## La2Au3Zn6 (P-62m)
r²SCAN results
bandwidth of hyperbolic dispersion: 0.00 eV
mean imaginary part of the interband dielectric function from 800 to 2500 nm: 58

## ordered Mg2RhGa0.5Al0.5 (P-6m2)
r²SCAN results
bandwidth of hyperbolic dispersion: 0.03 eV
mean imaginary part of the interband dielectric function from 800 to 2500 nm: 19

## intermetallic Rh3Ga (Imm2)
r²SCAN results
bandwidth of hyperbolic dispersion: 0.00 eV
mean imaginary part of the interband dielectric function from 800 to 2500 nm: 67

## intermetallic Mg6HgCd2 (P-62m)
r²SCAN results
bandwidth of hyperbolic dispersion: 0.00 eV
mean imaginary part of the interband dielectric function from 800 to 2500 nm: 70

## Ni2AuSe3 (P-3m1)
r²SCAN results
bandwidth of hyperbolic dispersion: 0.00 eV
mean imaginary part of the interband dielectric function from 800 to 2500 nm: 30

## intermetallic Y3Ni7Cu2 (R-3m)
r²SCAN results
bandwidth of hyperbolic dispersion: 0.00 eV
mean imaginary part of the interband dielectric function from 800 to 2500 nm: 56

## CaMg2Au2Al2 (R-3m)
r²SCAN results
bandwidth of hyperbolic dispersion: 0.00 eV
mean imaginary part of the interband dielectric function from 800 to 2500 nm: 26

## yttrium nickel palladium germanide Y2NiPd3Ge4 (P-4m2)
r²SCAN results
bandwidth of hyperbolic dispersion: 0.00 eV
mean imaginary part of the interband dielectric function from 800 to 2500 nm: 28

## intermetallic LaSc2Pd2 (I4/mmm)
r²SCAN results
bandwidth of hyperbolic dispersion: 0.00 eV
mean imaginary part of the interband dielectric function from 800 to 2500 nm: 38

## intermetallic ZrAg2Zn (P4mm)
r²SCAN results
bandwidth of hyperbolic dispersion: 0.00 eV
mean imaginary part of the interband dielectric function from 800 to 2500 nm: 42

## GdZnGa (P63/mmc)
r²SCAN results
bandwidth of hyperbolic dispersion: 0.00 eV
mean imaginary part of the interband dielectric function from 800 to 2500 nm: 26

## Ca2LaRh9 (R-3m)
r²SCAN results
bandwidth of hyperbolic dispersion: 0.00 eV
mean imaginary part of the interband dielectric function from 800 to 2500 nm: 60

## gold germanide Au3Ge (Pmm2)
r²SCAN results
bandwidth of hyperbolic dispersion: 0.00 eV
mean imaginary part of the interband dielectric function from 800 to 2500 nm: 48

## ScHfTe4 (P2/m)
r²SCAN+rVV10 results
bandwidth of hyperbolic dispersion: 0.00 eV
mean imaginary part of the interband dielectric function from 800 to 2500 nm: 8.3

## intermetallic Ca2Pt4Zn5 (Fmmm)
r²SCAN results
bandwidth of hyperbolic dispersion: 0.00 eV
mean imaginary part of the interband dielectric function from 800 to 2500 nm: 41

## Pd3PtAl4 (R3)
r²SCAN results
bandwidth of hyperbolic dispersion: 0.00 eV
mean imaginary part of the interband dielectric function from 800 to 2500 nm: 31